Simulation summary

At the r²SCAN+rVV10 level, K2NaRhBr6 in P21/c, no. 14 shows a modulus of the sodium nuclear quadrupole coupling e²Qq/h of 0.215 MHz, a highest nuclear quadrupole resonance frequency of sodium of 0.116 MHz, a V_zz(Rh) of 0.64 ×10²¹ V/m² and a (V_xx − V_yy)/V_zz at the Rh site of 0.60.